Calculated properties

* Zr2Sn2PtS10 (P-3m1), at 1 GPa: rVV10 softest optical mode frequency at q = 0 (negative if unstable) 18.17 cm-1
* francium rubidium silver phosphide FrRb$_2$Ag$_3$P$_2$ (R$\bar{3}$m, rhombohedral): PET-MAD-S 1.6 (machine-learned potential) softest optical mode frequency at q = 0 (negative if unstable) 40.32 cm-1
* Nb$_2$AsP (R3m, rhombohedral): MACE-MPA-0 (machine-learned potential) softest optical mode frequency at q = 0 (negative if unstable) 126.9 cm-1